Computed values

## Sc12Co5Zn (Immm, orthorhombic)
r²SCAN results
formation energy: -0.2 eV/atom

## LaAuN2 (P2/m, monoclinic)
r²SCAN results
formation energy: -0.4 eV/atom